{"compound": "triclinic IrTlH2Cl8", "space_group": "#2", "method": "r2SCAN+rVV10", "unit cell volume (Z = 1) [Å³]": 271.6}